Within DFT-r2SCAN, the (100) surface plane of orthorhombic distrontium silicide in Pnma, #62 (top layer Sr, then Sr and 2 Si) is found to have a displacement of surface strontium atoms away from the middle of the slab of -0.36 Å.